Crystal & Symmetry & Method & Remark & Total magnetic moment [μB per formula unit] \\
\hline
V$_5$Mn$_2$B$_7$ & Cmmm, orthorhombic & PBE & - & 0.00 \\
PbHg$_2$S$_3$ & C2, monoclinic & HSE06+D3 & - & 0.00 \\
Ba$_2$WO$_5$ & Pnma, orthorhombic & HSE06 & - & 0.00 \\
Au$_2$BrCl & Cmm2, orthorhombic & r2SCAN+rVV10 & - & 0.00 \\
Gd2H2I3Cl & P3m1 & r2SCAN+rVV10 & - & 0.00 \\
Cs$_2$SnIrO$_6$ & P$\bar{3}$m1, trigonal & r2SCAN & the magnetic order is undecided & 2.17 \\
PtPd$_3$Ni$_4$ & I4/mmm, tetragonal & rMS-RPBEl & - & 4.74 \\
GaAl2Te3 & C2/m & HSE06+D3 & - & 0.00 \\